First-principles data

We ran r2SCAN on orthorhombic Sn₂Ta in Fddd and found that its minimum Ta–Ta interatomic distance is 2.84 Å and its shortest Ta–Sn bond length is 2.87 Å. We ran r2SCAN on Y6As2Sb3Bi in C2/m (-0.5% biaxial strain in the (001) plane) and found that its maximum first-shell As–neighbour separation r_max is 2.984 Å and its strain perpendicular to the (001) plane is 0.354 %. We ran r2SCAN on orthorhombic Co₂Mn₄Po in Cmcm and found that its density is 7.53 g/cc, its formation energy with respect to competing phases is 63 meV per atom, its cohesive energy is 3.68 eV per atom and its density of states at the Fermi energy is 0.27 per eV per atom. When hexagonal Bi2Ge2Te5 in P-3m1 is calculated with r2SCAN+rVV10, the interband imaginary permittivity ε″ at 3 eV is 15 and the interband imaginary permittivity ε″ at 5 eV is 4.1. When hexagonal AlRe₃Y₂ in P6₃/mmc is calculated with r2SCAN, the number of 4d electrons per yttrium atom in filled states is 2.2, the yttrium 4d band centre (filled states only, Fermi level at zero) is -2.12 eV, the number of 5d electrons per rhenium atom in filled states is 6.0, the rhenium 5d band centre (filled states only, Fermi level at zero) is -2.49 eV, the number of 3p electrons per aluminum atom in filled states is 2.3 and the aluminum 3p band centre (filled states only, Fermi level at zero) is -3.03 eV. We ran r2SCAN with HSE06 band edges on the point defect C_O in monoclinic RbH₂PO₃ in P2₁/c (Wyckoff position 4e at (0.33, 0.13, 0.76)) and found that its no-phonon line energy for electron trapping by the defect in charge state 0 is 4.69 eV, its relaxation energy for electron capture in charge state 0 is 3.61 eV, its average phonon energy ⟨ħω⟩ for electron trapping at a defect of charge 0 is 61 meV, its lower bound on the HR factor for electron capture at charge 0 is 59.4 and its classical electron capture barrier for charge state 0 is 0.08 eV. When tetragonal Ir₃Ru in I4/mmm is calculated with r2SCAN, the average interband contribution to Im(ε) in the 800–2500 nm range is 46. When tetragonal RhFeSrSi₂ in I-4m2 is calculated with r2SCAN, the mean Bader effective charge QB of Sr is 1.37 e, the mean Bader effective charge QB of Fe is 0.02 e, the mean Bader effective charge QB of Rh is -1.19 e and the mean Bader effective charge QB of Si is -0.10 e. When monoclinic AgC₂O₂ in P2₁/c is calculated with r2SCAN + spin-orbit coupling, the undoped conductivity σ divided by scattering time τ at 900 K is 0.00047 ×10¹⁸ per Ω m s. When Li2Mn(AsO4)(CO3) in P21/m is calculated with r2SCAN+U shifted to the HSE06 gap, the absorption threshold for vertical transitions at α = 1 μm⁻¹ is 3.09 eV, the calculated excess of the optical onset over the energy gap is 0.15 eV, the α_direct at λ = 589 nm is 0.00 per μm and the η_max of an ideal 0.5 μm thick solar cell (direct transitions only) is 3.0 %. We ran r2SCAN on rhombohedral GdBaO₃ in R-3c and found that its interband imaginary permittivity ε″ at 3 eV is 0.38 and its interband imaginary permittivity ε″ at 5 eV is 0.01. When tetragonal RhCoNiO₄ in P4₁22 is calculated with r2SCAN+U, the centroid of the phonon DOS is 353 1/cm, the Debye temperature from the mean phonon frequency is 678 K, the widest phononic band gap is 16 1/cm, the vibrational energy at 0 K is 65.7 meV per atom and the isochoric specific heat capacity (298 K) is 0.474 J/g·K. When D022 Al₃Ta (biaxially strained by -1% in the (100) plane) is calculated with HSE06, the softest optical mode frequency at q = 0 (negative if unstable) is 169.8 1/cm. We ran HSE06 on the point defect In_Cd in orthorhombic ordered CdTe₀.₇₅Se₀.₂₅ in Pmm2 (1a site at (0, 0, 0)) and found that its (+/0) level relative to the valence band maximum is 1.38 eV and its (+/0) level's depth below the conduction band minimum is 0.01 eV. When monoclinic Nb₂BiO₆ in C2/m is calculated with r2SCAN, the Fermi-level DOS projected onto Bi 6s orbitals (per eV per Bi atom) is 0.001, the Fermi-level DOS projected onto Bi 6p orbitals (per eV per Bi atom) is 0.16, the Fermi-level DOS projected onto Nb 4d orbitals (per eV per Nb atom) is 0.42 and the Fermi-level DOS projected onto O 2p orbitals (per eV per O atom) is 0.023. When trigonal ScMgTlCl₆ in P312 is calculated with r2SCAN, the E_f is -2.1 eV per atom. When orthorhombic WZrLi₂N₄ in Pmn2₁ is calculated with r2SCAN, the me*[001] is 0.75 m_0, the me* along a is 1.1 m_0 and the conduction-band effective mass along b is 3.3 m_0. When Ag8Cd4Ge3IrTe12Se4 in Cm is calculated with r2SCAN+rVV10, the calculated energy band gap is 0.0 eV. We ran HSE06 + spin-orbit coupling on monoclinic InAgTeSe in Cc and found that its intrinsic thermopower along the most conductive direction at 600 K is -434 μV K⁻¹, its intrinsic thermopower along the most conductive direction at 900 K is -303 μV K⁻¹, its intrinsic S at T = 600 K along the principal axis with the second-largest σ is -518 μV K⁻¹, its intrinsic S at T = 900 K along the principal axis with the second-largest σ is -351 μV K⁻¹, its S (undoped, third-best conducting axis, 600 K) is -555 μV K⁻¹ and its S (undoped, third-best conducting axis, 900 K) is -374 μV K⁻¹. We ran r2SCAN+U+rVV10 on monoclinic Cr₂In₃NaCl₉ in C2/m and found that its E above hull is 49 meV per atom and its density is 3.58 g/cc. We ran r2SCAN on monoclinic AlLiH₄ in P2₁/c and found that its density is 1.24 g/cc, its formation energy with respect to competing phases is -8 meV per atom and its cohesive energy is 2.65 eV per atom. Experiment gives AlLiH4 (monoclinic, P21/c) a density of 0.917 g/cm³. When hexagonal GaSrPO in P6₃mc (T = 300 K) is calculated with r2SCAN, the 50% quantile of the κL-weighted phonon frequency distribution is 70 1/cm and the 90% quantile of the κL-weighted phonon frequency distribution is 150 1/cm. When orthorhombic CoFe₃ in Cmme is calculated with r2SCAN + spin-orbit coupling, the anisotropy field is 0.15 T, the magnetic hardness parameter is 0.17 and the spin-only saturation magnetization μ₀M_s is 2.49 T. As measured, CoFe3 (phase not stated) has a saturation magnetisation of 2.504 T (298 K). We ran r2SCAN, quasi-harmonic to first order on monoclinic Ti₄ScSe₈ in C2 and found that its mean linear CTE (300–1000 K, r2SCAN) is 8.6 10⁻⁶/K. We ran r2SCAN on hexagonal InAg₂Ca in P6₃/mmc and found that its single-crystal elastic constant C11 is 106 GPa, its single-crystal elastic constant C12 is 51.8 GPa, its single-crystal elastic constant C13 is 35.6 GPa, its single-crystal elastic constant C33 is 86.9 GPa and its single-crystal elastic constant C44 is 23.1 GPa. We ran r2SCAN on the (001) surface of CaBiCuS3 in P21/m (ending in S over S and Bi, from the bulk band edges) and found that its surface electron affinity is 3.5 eV. We ran r2SCAN + spin-orbit coupling on n-type conduction in orthorhombic Cu₂SrGeSe₄ in Ama2 (remark: The undoped crystal's own electrons and holes change the coefficient by 10 μV/K or more up to 10¹⁸ per cm³ at 900 K, and the second set's often at heavier doping and lower temperature too. Those values hang on the gap, and on giving electrons and holes the same relaxation time. r2SCAN usually makes a gap too narrow. HSE06 gives these bands a gap of 1.70 eV) and found that its Seebeck coefficient at 600 K and a carrier concentration of 1e+18 cm⁻³ is -592 μV K⁻¹, its Seebeck coefficient at 600 K and a carrier concentration of 1e+19 cm⁻³ is -395 μV K⁻¹, its Seebeck coefficient at 600 K and a carrier concentration of 1e+20 cm⁻³ is -208 μV K⁻¹ and its Seebeck coefficient at 600 K and a carrier concentration of 1e+21 cm⁻³ is -59 μV K⁻¹. When tetragonal Li₇O₂Cl₃ in I4/mmm is calculated with PBEsol, the softest optical mode frequency at q = 0 (negative if unstable) is 105.6 1/cm, the mean high-frequency relative permittivity is 3.165, the static refractive index n(0) averaged over directions is 1.779 and the ne − no is -0.004. When DyIr3B2 in P6/mmm is calculated with r2SCAN, the EFG asymmetry parameter η at the B site is 0.00. We ran r2SCAN on Mg2ZnAl3 in Cm and found that its CIE L* is 90, its a* is -2, its b* (CIELAB color) is -3 and its C* (CIELAB color) is 3. We ran r2SCAN+rVV10 with HSE06 band edges on LaOS(111) [Cmce] covered by Ni₃Sn₄(20-1) [C2/m] (remark: this method failed a lab check: a barrier's change between two metals on one substrate) and found that its φBn is 1.70 eV and its φBp is 0.81 eV. When cubic Ru₂Zr₄N in Fd-3m is calculated with r2SCAN, the calculated energy band gap is 0.0 eV.